EAM (force field) gives Fe<sub>3</sub>Ag (Pm-3m, no. 221) a cell volume V of 55.03 Å³ and a number of atoms in the cell of 4.